## MgZnTi2O6 [R3], at 600 K
r2SCAN meta-GGA results
phonon frequency at 50% of cumulative κ_lat (grain size 100 nm): 85 cm^-1
phonon frequency at 90% of cumulative κ_lat (grain size 100 nm): 358 cm^-1

## Sc₂Ba₃S₆ [I4/mmm], at T = 300 K
r2SCAN+rVV10 results
phonon frequency at 50% of cumulative κ_lat (grain size 100 nm): 159 cm^-1
phonon frequency at 90% of cumulative κ_lat (grain size 100 nm): 297 cm^-1